{"formula": "Rb2K3AuP2", "sg": "P63/mmc", "xc": "r2SCAN + SOC", "spin splitting ΔE_VB [meV]": 0.00, "valence-band spin-splitting coefficient α [eV Å]": 0.00, "energy separation of the spin-split conduction bands [meV]": 0.00, "spin-splitting strength α in the conduction band [eV Å]": 0.00}